Calculated properties

Crystal; Space group; Theory; Share of a twist's cost that competing couplings take away [%]
FeAlRh₂O₆; No. 146; r2SCAN+U; 0.00